Calculated properties

Q: What does hybrid DFT (HSE06) give for the complex formed by a missing hafnium atom and hydrogen in an interstitial position in ordered Hf0.5Zr0.5O2 (No. 7) (ordered alloy phase) (remark: the host may rearrange around v_Hf–H_i(0))?
A: The net spin moment (charge 0) is 1 μB.

Task: estimate the DFT (r2SCAN) result for Ti(CO3)2 (titanium(IV) carbonate) (No. 14).
Answer: mean longitudinal polar phonon 93 meV

Task: estimate the r2SCAN+rVV10 result for AgAu2In3O6 (No. 12).
Answer: energy above competing phases 21 meV/atom

Q: What does r2SCAN+rVV10 with HSE06 band edges give for a missing astatine atom in Cs2ZnAt4 (No. 11) (Wyckoff position 4f (0.45, 0.51, 0.71))?
A: The zero phonon line (hole capture at charge 0) is 2.16 eV, the relaxation energy (hole capture at charge 0) is 1.37 eV, the mean phonon energy (hole capture at charge 0) is 11 meV, the lower bound on the Huang Rhys factor (hole capture at charge 0) is 122.4, the classical barrier to nonradiative capture (hole capture at charge 0) is 0.12 eV and the emission peak if radiative (hole capture at charge 0) is 0.79 eV.

Task: estimate the hybrid DFT (HSE06) result for As2P (No. 1).
Answer: theoretical band gap 1.08 eV

Q: What does r2SCAN+U give for In2UCl6 (P21/c)?
A: The effective density of valence states at 300 K is 6.6e+20 per cm³, the distance to the next valence band of its spin is 0.00 eV and the distance to the valence top of the other spin is 0.19 eV.

Q: What does PET-OMat-S (machine-learned potential) give for CrAg3Se4 (No. 215)?
A: The bulk modulus is 19 GPa.

Q: What does DFT (r2SCAN) give for BiNiTe (No. 31)?
A: The unscreened plasma energy of free electrons is 4.30 eV, the least unscreened plasma energy over polarisations is 4.01 eV, the lowest plasmon is 17.06 eV, the sunlight absorbed by an opaque piece is 40 %, the daylight through a 10 nm film is 18 % and the width of hyperbolic range is 0.00 eV.

Task: estimate the DFT (r2SCAN) result for Hf2CoRh (No. 123).
Answer: states at the Fermi level 0.60 per eV per atom

Q: What does DFT (r2SCAN) give for α-chromia?
A: The net moment is 0.00 μB per atom.

Task: estimate the HISS+SOC result for Cd2Mg2S3Se (No. 25).
Answer: theoretical smallest direct gap 3.200 eV

Q: What does DFT (r2SCAN) give for Pd2Pt9Sb (No. 123) (remark: metallic, and in good metals electrons carry most of the heat)?
A: The bulk over shear modulus is 5.23, the longitudinal sound speed is 3.98 km/s, the transverse sound speed is 1.56 km/s, the mean sound speed is 1.76 km/s, the Debye temperature is 210 K and the minimum lattice thermal conductivity is 0.63 W/(m K).

Task: estimate the DFT (r2SCAN) result for MoN2 (P-6m2) (at 600 K).
Answer: median free path (heat carriers) 91 nm, median speed (heat carriers) 5.4 km/s and median lifetime (heat carriers) 16 ps

Q: What does DFT-PBEsol give for K2MnFCl4 (P4/mmm)?
A: The net moment is 0.50 μB per atom.

Task: estimate the r2SCAN+rVV10 shifted to the HSE06 gap result for CsCu2SnCl8 (No. 2).
Answer: refractive index at long wavelengths 2.15, electronic permittivity 4.62, refractive index at 589 nm 1.94, birefringence at long wavelengths 0.583, birefringence at 589 nm 0.309 and onset of direct absorption at 1 per μm 0.96 eV

Q: What does DFT (r2SCAN) give for the (20-21) face of Hf3Cu4Ge2 (No. 189)?
A: The surface energy is 1.96 J/m².

In the lab, SbOCl (P21/c) shows a formation enthalpy of -380.7 kJ/mol, or -1.315 eV/atom (monoclinic, 298 K).
Task: estimate the DFT (r2SCAN) result for SbOCl (P21/c).
Answer: energy of formation -1.29 eV per atom

Q: What does r2SCAN+rVV10 give for CsCoS2 (C2/m)?
A: The mean electron mass is 3.20 electron masses.

Task: estimate the DFT (r2SCAN) result for ScPdAuSn (No. 216).
Answer: plasma frequency 5.15 eV, rms Fermi velocity 7.04 ×10⁵ m/s and resistivity times mean free path 13.5 ×10⁻¹⁶ Ω m²

Q: What does DFT (r2SCAN) give for Co8FeS8 (Fm-3m)?
A: The states at the Fermi level per eV per atom of its element (Co 3d) is 0.57, the states at the Fermi level per eV per atom of its element (Fe 3d) is 0.072 and the states at the Fermi level per eV per atom of its element (S 3p) is 0.095.

Task: estimate the DFT (r2SCAN) result for Nd2B8O15 (No. 13).
Answer: elastic constant (C11) 330 GPa, elastic constant (C12) 111 GPa, elastic constant (C13) 149 GPa, elastic constant (C22) 417 GPa, elastic constant (C23) 73.4 GPa and elastic constant (C33) 343 GPa

Q: What does r2SCAN with HSE06 band edges give for a native oxygen interstitial in m-lanthanum niobate (remark: further charges may be stable)?
A: The transition level above valence band (+2/0) is 1.07 eV, the transition level below conduction band (+2/0) is 4.29 eV, the transition level above valence band (0/-2) is 2.41 eV and the transition level below conduction band (0/-2) is 2.96 eV.

Q: What does r2SCAN+rVV10 give for Rb3Ba2UTe6 (C2/m)?
A: The mean electron mass is 4.90 electron masses.

Task: estimate the r2SCAN+SOC result for Sc2Rh4Pd2B (No. 139).
Answer: theoretical band gap 0.00 eV

Task: estimate the DFT (r2SCAN) result for AgMnOTe (No. 129).
Answer: interband ε2 (3 eV) 7.7 and interband ε2 (5 eV) 6.4

Task: estimate the hybrid DFT (HSE06) result for KMnCl3 (potassium manganese chloride) (No. 11) (remark: not the ground state).
Answer: volume 32.2 Å³ per atom

Task: estimate the r2SCAN+rVV10 with HSE06 band edges result for an orthorhombic Nb3B4(001) contact on orthorhombic CaSc2O4(001) (remark: this method failed a lab check: a barrier's change between two metals on one substrate).
Answer: electron barrier 1.12 eV and hole barrier 4.08 eV

Task: estimate the r2SCAN with HSE06 band edges result for a native nitrogen interstitial in AlN (aluminum nitride).
Answer: transition level above valence band (0/-1) 2.81 eV, transition level below conduction band (0/-1) 2.79 eV, transition level above valence band (-1/-3) 5.10 eV and transition level below conduction band (-1/-3) 0.50 eV

Task: estimate the DFT (r2SCAN) result for Li7US6 (R3).
Answer: nearest neighbours (Li–S) 2.39 Å and nearest neighbours (U–S) 2.62 Å

Q: What does hybrid DFT (HSE06) give for C3H9Al3NO14P3 (No. 9)?
A: The theoretical least direct gap is 6.64 eV and the theoretical band gap with spin-orbit coupling is 6.62 eV.

Q: What does r2SCAN+U, scaled to measurement give for zinc silicate phase IV?
A: The energy of Mn²⁺'s emission from r2SCAN+U is 2.34 eV.

Task: estimate the r2SCAN+rVV10 result for BaAu2SiTe4 (No. 23).
Answer: electron mass (along c) 0.29 m_e, electron mass (along a) 0.38 m_e and electron mass (along b) 0.44 m_e